Calculated properties

In$_3$Zr$_2$ (space group P4/m)
functional: DFT (r2SCAN)
unscreened plasma energy of free electrons: 3.54 eV
least unscreened plasma energy over polarisations: 2.79 eV
lowest plasmon: 13.77 eV
sunlight absorbed by an opaque piece: 46 %
daylight through a 10 nm film: 22 %
width of hyperbolic range: 0.00 eV

CuNi$_3$Sc$_4$ (space group P4/mmm)
functional: DFT (r2SCAN)
unscreened plasma energy of free electrons: 5.48 eV
least unscreened plasma energy over polarisations: 3.94 eV
lowest plasmon: 13.36 eV
plasmonic quality −ε1/ε2 at 633 nm: 0.16
sunlight absorbed by an opaque piece: 40 %
daylight through a 10 nm film: 51 %

Sr2MgPd2 (space group C2/m)
functional: DFT (r2SCAN)
unscreened plasma energy of free electrons: 3.17 eV
least unscreened plasma energy over polarisations: 2.93 eV
lowest plasmon: 6.58 eV
plasmonic quality −ε1/ε2 at 633 nm: 0.56
sunlight absorbed by an opaque piece: 40 %
daylight through a 10 nm film: 42 %

VTi$_2$B$_6$ (space group P6/mmm)
functional: DFT (r2SCAN)
unscreened plasma energy of free electrons: 5.36 eV
least unscreened plasma energy over polarisations: 5.31 eV
lowest plasmon: 23.70 eV
plasmonic quality −ε1/ε2 at 633 nm: 0.02
sunlight absorbed by an opaque piece: 42 %
daylight through a 10 nm film: 21 %

Au$_6$Cu$_2$Ge (space group C2/m)
functional: DFT (r2SCAN)
unscreened plasma energy of free electrons: 6.33 eV
least unscreened plasma energy over polarisations: 5.96 eV
plasmonic quality −ε1/ε2 at 633 nm: 0.96
sunlight absorbed by an opaque piece: 28 %
daylight through a 10 nm film: 30 %
width of hyperbolic range: 0.00 eV

AlZn$_2$Pd (space group P4/mmm)
functional: DFT (r2SCAN)
unscreened plasma energy of free electrons: 8.05 eV
least unscreened plasma energy over polarisations: 7.82 eV
lowest plasmon: 15.12 eV
plasmonic quality −ε1/ε2 at 633 nm: 0.69
sunlight absorbed by an opaque piece: 28 %
daylight through a 10 nm film: 25 %

MoNb$_2$B$_6$ (space group P6/mmm)
functional: DFT (r2SCAN)
unscreened plasma energy of free electrons: 5.89 eV
least unscreened plasma energy over polarisations: 5.76 eV
lowest plasmon: 23.75 eV
plasmonic quality −ε1/ε2 at 633 nm: 0.59
sunlight absorbed by an opaque piece: 25 %
daylight through a 10 nm film: 19 %

Ag$_4$Pt$_2$Ba$_3$ (space group C2/m)
functional: DFT (r2SCAN)
unscreened plasma energy of free electrons: 3.30 eV
least unscreened plasma energy over polarisations: 2.36 eV
lowest plasmon: 19.58 eV
sunlight absorbed by an opaque piece: 53 %
daylight through a 10 nm film: 39 %
width of hyperbolic range: 0.00 eV

Ir$_3$HfSc$_2$ (space group P4/mmm)
functional: DFT (r2SCAN)
unscreened plasma energy of free electrons: 5.15 eV
least unscreened plasma energy over polarisations: 3.18 eV
lowest plasmon: 13.44 eV
plasmonic quality −ε1/ε2 at 633 nm: 0.28
sunlight absorbed by an opaque piece: 41 %
daylight through a 10 nm film: 34 %

Rh$_4$La$_2$CaAs$_3$ (space group P$\bar{4}$m2)
functional: DFT (r2SCAN)
unscreened plasma energy of free electrons: 1.81 eV
least unscreened plasma energy over polarisations: 1.74 eV
lowest plasmon: 13.51 eV
sunlight absorbed by an opaque piece: 51 %
daylight through a 10 nm film: 20 %
width of hyperbolic range: 0.00 eV

YCu4Si3 (space group P4/mmm)
functional: DFT (r2SCAN)
unscreened plasma energy of free electrons: 6.03 eV
least unscreened plasma energy over polarisations: 5.25 eV
lowest plasmon: 16.31 eV
plasmonic quality −ε1/ε2 at 633 nm: 0.24
sunlight absorbed by an opaque piece: 41 %
daylight through a 10 nm film: 42 %

RhNi$_2$Mn (space group P4/mmm)
functional: DFT (r2SCAN)
unscreened plasma energy of free electrons: 5.61 eV
least unscreened plasma energy over polarisations: 5.51 eV
sunlight absorbed by an opaque piece: 34 %
daylight through a 10 nm film: 15 %
width of hyperbolic range: 0.00 eV
mean interband ε2 from 800 to 2500 nm: 42

ZnRuCa (space group Imma)
functional: DFT (r2SCAN)
unscreened plasma energy of free electrons: 4.29 eV
least unscreened plasma energy over polarisations: 3.57 eV
plasmonic quality −ε1/ε2 at 633 nm: 0.31
sunlight absorbed by an opaque piece: 39 %
daylight through a 10 nm film: 26 %
mean interband ε2 from 800 to 2500 nm: 36

La2RhPd4Sb3 (space group P-4m2)
functional: DFT (r2SCAN)
unscreened plasma energy of free electrons: 3.36 eV
least unscreened plasma energy over polarisations: 1.95 eV
lowest plasmon: 12.88 eV
plasmonic quality −ε1/ε2 at 633 nm: 0.09
sunlight absorbed by an opaque piece: 46 %
daylight through a 10 nm film: 36 %

Ga$_2$Pd$_9$Sc (space group P4/mmm)
functional: DFT (r2SCAN)
unscreened plasma energy of free electrons: 3.87 eV
least unscreened plasma energy over polarisations: 3.23 eV
sunlight absorbed by an opaque piece: 39 %
daylight through a 10 nm film: 15 %
width of hyperbolic range: 0.00 eV
mean interband ε2 from 800 to 2500 nm: 39

Eu$_2$Li (space group I4/mmm)
functional: DFT (r2SCAN)
unscreened plasma energy of free electrons: 1.94 eV
least unscreened plasma energy over polarisations: 0.90 eV
lowest plasmon: 5.50 eV
plasmonic quality −ε1/ε2 at 633 nm: 0.36
sunlight absorbed by an opaque piece: 45 %
daylight through a 10 nm film: 38 %